First-principles data

Task: estimate the DFT (r2SCAN) result for EuCuAs in P63/mmc.
Answer: interband ε2 (3 eV) 11 and interband ε2 (5 eV) 7.2